Computed values

Crystal	Symmetry	System	Functional	Remark	Result	observed
Cs2Cd2SnTe4 (010) surface	C2/m, monoclinic	7.0 Å film	HSE06	-	surface electron affinity 2.0 eV	-
KBaYSi2O7	P21/c	O vacancy, site 4e at 0.18 0.7 0.76, in the growth that favours it most	r²SCAN with HSE06 band edges	further charges may be stable	formation energy with Fermi level at valence band top (charge +2) -4.86 eV; formation energy with Fermi level at valence band top (charge +1) -1.64 eV; formation energy with Fermi level at valence band top (charge 0) 0.69 eV	-
Ca6Si2O	P2_1/c, monoclinic	Li interstitial defect	r²SCAN, against HSE06's band edges	-	defect's donor level, below the conduction-band bottom 0.09 eV; defect's acceptor level, above the valence-band top 0.75 eV; defect's deepest level, from the nearer band edge 0.09 eV	-
TbVO2(SeO3)2	P21/m	-	r2SCAN	-	electron density of states mass 7.7 m_e; effective density of conduction states at 300 K 5.4e+20 per cm³; distance to the next conduction band 0.01 eV; hole mass 1.1 m_e; hole density of states mass 1.6 m_e; effective density of valence states at 300 K 5e+19 per cm³	-
AuIn2	R-3m, rhombohedral	-	HSE06	-	density of states within about 0.2 eV of the Fermi level 0.353 states/eV per atom; mean Fermi velocity 13.12 10⁵ m/s	-
γ-Si3N4	Fd-3m	+3% uniaxial strain along [111]	r2SCAN	-	lattice constant a 7.798 Å; density 3.933 g/cm³; mean distance to the nearest neighbour 1.816 Å; shortest distance from N to its first shell of neighbours 1.778 Å; longest distance from N to its first shell of neighbours 1.894 Å; mean transverse strain -0.232 %	unstrained Si3N4 (γ, Fd-3m): a = 7.8 Å (powder, X-ray diffraction); unstrained Si3N4 (γ, spinel, Fd-3m): density = 4.03 g/cm³
Ti8TaNb2	C2/m, monoclinic	-	r2SCAN	-	Curie temperature 280 K; mean field temperature 445 K; Curie Weiss temperature 82 K; magnon bandwidth 290 meV	-
Ag2GeO3	Cmc2_1, orthorhombic	-	r2SCAN	-	energy above hull 41 meV/atom; cohesive energy 3.97 eV/atom; density 6.52 g/cm³	-
CuPt-ordered In0.5Ga0.5As	R3m, rhombohedral	-	HSE06	-	calculated least direct gap 0.50 eV; calculated band gap with spin-orbit coupling 0.37 eV; calculated least direct gap with spin-orbit coupling 0.37 eV	In0.5Ga0.5As (alloy, F-43m): band gap = 0.75 eV, band gap = 0.72 eV (polycrystal, 300 K, direct, n = 5e16 to 2.5e18 cm-3, photoconductivity)
RbLiPaBr6	P-31c, trigonal	-	r²SCAN+rVV10	-	nearest neighbours (Li–Br) 2.75 Å; nearest neighbours (Pa–Br) 2.81 Å; nearest neighbours (Rb–Br) 3.36 Å	-
GaAl3N2P2	P3m1	+1.5% biaxial strain in the (0001) plane	vdW-DF2	-	volume 17 Å³ per atom	-
CsRb2TiCl6	Pmmn, orthorhombic	-	r²SCAN+U+rVV10	-	Curie Weiss temperature -0.53 K	-
InSe3	P1, triclinic	at 300 K	r²SCAN+rVV10	-	lattice thermal conductivity 1.1 W/(m K); isotopically pure lattice thermal conductivity 1.1 W/(m K); lattice thermal conductivity in 100 nm grains 0.92 W/(m K); lattice thermal diffusivity 0.82 mm²/s; isochoric heat capacity 1.37 MJ/(m³ K); heat capacity weighted anharmonic linewidth percent of frequency 2.2	-
Pd3Au	I4/mmm, tetragonal	-	OFR2	doubtful	density of states within about 0.2 eV of the Fermi level 1.563 states/eV per atom; mean Fermi velocity 2.415 10⁵ m/s	-
BiMg2RhO6	R3, rhombohedral	-	r²SCAN+SOC	-	valence spin splitting 69 meV; conduction spin splitting 0.00 meV; conduction spin splitting coefficient α 0.14 eV Å	-
Sc5Pd2	Cccm, orthorhombic	-	r2SCAN	-	field gradient Vzz (Pd) 11.2 ×10²¹ V/m²; field gradient's asymmetry (Pd) 0.67; quadrupole coupling size (Pd) 178 MHz; highest NQR line (Pd) 49.9 MHz	-
BaIr2B2	I4/mmm, tetragonal	hole transport	HSE06+SOC	-	Seebeck coefficient at 600 K (doping 1e+18 per cm³) 7 μV/K; Seebeck coefficient at 600 K (doping 1e+19 per cm³) 7 μV/K; Seebeck coefficient at 600 K (doping 1e+20 per cm³) 7 μV/K; Seebeck coefficient at 600 K (doping 1e+21 per cm³) 5 μV/K	-
ordered MgSiAs1.5P0.5	C2, monoclinic	n-type carriers	r²SCAN+SOC	-	highest power factor over relaxation time (300 K) 5.6 ×10¹⁰ W/(m K² s); highest power factor over relaxation time (600 K) 20 ×10¹⁰ W/(m K² s); highest power factor over relaxation time (900 K) 41 ×10¹⁰ W/(m K² s)	-
sapphire (Al2O3)	-	pair made of Zr replacing Al and C replacing O	HSE06	-	transition level above valence band (0/-1) 4.54 eV; transition level below conduction band (0/-1) 3.57 eV	-
Eu2NH	R-3m, rhombohedral	-	r2SCAN	-	unscreened plasma energy of free electrons 1.29 eV; least unscreened plasma energy over polarisations 0.89 eV; lowest plasmon 11.95 eV; sunlight absorbed by an opaque piece 73 %; daylight through a 10 nm film 81 %; width of hyperbolic range 0.00 eV	-
Ba2GdNpO6	Fm-3m, cubic	-	r2SCAN	-	electron density of states mass 24 m_e; effective density of conduction states at 300 K 3e+21 per cm³; distance to the next conduction band of its spin 0.00 eV; hole mass 5.4 m_e; hole density of states mass 5.2 m_e; effective density of valence states at 300 K 3e+20 per cm³	-
Cu2MgMn4(PO4)6	P1	-	r²SCAN+U shifted to the HSE06 gap	-	onset of direct absorption at 1 per μm 2.98 eV; calculated onset above band gap 0.09 eV; onset of direct absorption at 10 per μm 3.49 eV; direct absorption at 589 nm 0.00 per μm; efficiency of an ideal solar cell 0.5 μm thick by direct absorption 4.7 %	-
C14H8N4S2	P2_1/c, monoclinic	-	r²SCAN+SOC	-	valence spin splitting 0.00 meV; valence spin splitting coefficient α 0.00 eV Å; conduction spin splitting 0.00 meV; conduction spin splitting coefficient α 0.00 eV Å	-
La2NiPt3P4	P-4m2, tetragonal	-	r2SCAN	-	mean Bader basin volume (La) 19.8 Å³; mean Bader basin volume (Ni) 13.1 Å³; mean Bader basin volume (Pt) 19.6 Å³; mean Bader basin volume (P) 15.9 Å³	-
P6/mmm Li3N(10-10) on I41/a BaMoO4(112)	-	-	r²SCAN+rVV10	-	work of separation 0.684 J/m²; shortest distance across 1.93 Å; interface dipole -0.317 eV	-
ErZrTi2P2	I4mm, tetragonal	-	PET-OMat-S (machine-learned potential)	-	lowest optical phonon at the zone centre (negative if imaginary) 122.1 cm⁻¹	-
K4ZnAs2	R-3m, rhombohedral	hole transport	r²SCAN+SOC	The undoped crystal's own electrons and holes change the coefficient by 10 μV/K or more up to 10¹⁸ per cm³ at 900 K, and the second set's often at heavier doping and lower temperature too. Those values hang on the gap, and on giving electrons and holes the same relaxation time. r2SCAN usually makes a gap too narrow. HSE06 gives these bands a gap of 1.41 eV	Seebeck coefficient at 600 K (doping 1e+18 per cm³) 800 μV/K; Seebeck coefficient at 600 K (doping 1e+19 per cm³) 602 μV/K; Seebeck coefficient at 600 K (doping 1e+20 per cm³) 403 μV/K; Seebeck coefficient at 600 K (doping 1e+21 per cm³) 200 μV/K	-
PtRhS4	C2/m, monoclinic	-	r²SCAN+rVV10	-	mean Bader basin volume (Pt) 15.8 Å³; mean Bader basin volume (Rh) 13.9 Å³; mean Bader basin volume (S) 18.4 Å³	-
MoPt4Cu	C2/m	-	r2SCAN	-	field gradient Vzz (Mo) 1.78 ×10²¹ V/m²; quadrupole coupling size (Mo) 0.948 MHz; highest NQR line (Mo) 0.267 MHz; field gradient Vzz (Cu) -0.53 ×10²¹ V/m²; field gradient's asymmetry (Cu) 0.16	-
YCo2BGe (100) surface	I4mm, tetragonal	3.7 Å film	r2SCAN	doubtful	density of states within about 0.2 eV of the Fermi level 0.797 states/eV per atom	-
melt-quenched amorphous SnO2-In2O3-Ga2O3-SiO2 (14.3 mol% In2O3, 7.1 mol% SiO2 and 4.8 mol% Ga2O3, balance SnO2)	-	-	r2SCAN	a learned potential made the glass	static dielectric constant 12.712	-
Sc6Sn2O	P-3m1, trigonal	-	r²SCAN+rVV10	-	elongation of the equilibrium shape 1.03; flatness of the equilibrium shape 1; share of the equilibrium shape on its main form of face 27 %; mean surface energy of the equilibrium shape 1.31 J/m²; formation energy of a 5 nm particle -0.992 eV per atom; sphericity of the equilibrium shape 0.94	-